According to r2SCAN, Ni2RhSn4 (R-3m) has an energy above hull of 52 meV/atom, a cohesive energy of 4.21 eV/atom, a states at Fermi level of 0.37 per eV per atom, an unenhanced Sommerfeld coefficient of 6.02 mJ/(mol K²), a density of 8.76 g/cm³ and a formation energy with spin-orbit coupling of -0.239 eV/atom. At the r2SCAN level, Y4Ru3Zn (P4/mmm) shows an energy above hull of 0.0 meV/atom, a cohesive energy of 4.97 eV/atom, a states at Fermi level of 0.51 per eV per atom, an unenhanced Sommerfeld coefficient of 9.52 mJ/(mol K²) and a density of 7.45 g/cm³. At the r2SCAN level, CaMg5Rh6 intermetallic (Immm) shows an energy above hull of 56 meV/atom, a cohesive energy of 4.01 eV/atom, a states at Fermi level of 0.48 per eV per atom, an unenhanced Sommerfeld coefficient of 13.4 mJ/(mol K²) and a density of 6.95 g/cm³. At the r2SCAN level, Ca2PuIr2 (Immm) shows an energy above hull of 0.0 meV/atom, a cohesive energy of 4.88 eV/atom, a states at Fermi level of 0.49 per eV per atom, an unenhanced Sommerfeld coefficient of 5.75 mJ/(mol K²), a density of 10.1 g/cm³ and a formation energy with spin-orbit coupling of -0.535 eV/atom. At the r2SCAN level, SrAuIn intermetallic (P-6m2) shows an energy above hull of 34 meV/atom, a cohesive energy of 3.25 eV/atom, a states at Fermi level of 0.52 per eV per atom, an unenhanced Sommerfeld coefficient of 3.66 mJ/(mol K²), a density of 7.99 g/cm³ and a formation energy with spin-orbit coupling of -0.719 eV/atom. At the r2SCAN level, ZrFeP (zirconium iron phosphide) (Pnma) shows an energy above hull of 22 meV/atom, a cohesive energy of 5.60 eV/atom, a states at Fermi level of 0.41 per eV per atom, an unenhanced Sommerfeld coefficient of 2.91 mJ/(mol K²) and a density of 6.77 g/cm³. According to r2SCAN, HfZr2Ni3PdAs4 (Pm) has an energy above hull of 41 meV/atom, a cohesive energy of 5.14 eV/atom, a states at Fermi level of 0.14 per eV per atom, an unenhanced Sommerfeld coefficient of 3.5 mJ/(mol K²), a density of 8.56 g/cm³ and a formation energy with spin-orbit coupling of -0.841 eV/atom. At the r2SCAN level, Mn5Co intermetallic (P4/mmm) shows an energy above hull of 12 meV/atom, a cohesive energy of 3.58 eV/atom, a states at Fermi level of 0.53 per eV per atom, an unenhanced Sommerfeld coefficient of 7.44 mJ/(mol K²) and a density of 6.76 g/cm³. At the r2SCAN level, MgZrNiRh (F-43m) shows an energy above hull of 59 meV/atom, a cohesive energy of 4.91 eV/atom, a states at Fermi level of 0.64 per eV per atom, an unenhanced Sommerfeld coefficient of 6.04 mJ/(mol K²) and a density of 7.34 g/cm³. At the r2SCAN level, Ca3NiAl3Si2 (calcium nickel aluminum silicide) (P-62m) shows an energy above hull of 68 meV/atom, a cohesive energy of 3.93 eV/atom, a states at Fermi level of 0.35 per eV per atom, an unenhanced Sommerfeld coefficient of 7.38 mJ/(mol K²) and a density of 2.99 g/cm³. According to r2SCAN, YMn2Si (yttrium manganese silicide) (R3m) has an energy above hull of 102 meV/atom, a cohesive energy of 4.21 eV/atom, a states at Fermi level of 0.44 per eV per atom, an unenhanced Sommerfeld coefficient of 4.20 mJ/(mol K²) and a density of 5.10 g/cm³. At the r2SCAN level, CaAuScSe3 (calcium gold scandium selenide) (P21/m) shows an energy above hull of 84 meV/atom, a cohesive energy of 4.39 eV/atom, a states at Fermi level of 0.03 per eV per atom, an unenhanced Sommerfeld coefficient of 0.42 mJ/(mol K²), a density of 6.30 g/cm³ and a formation energy with spin-orbit coupling of -1.533 eV/atom.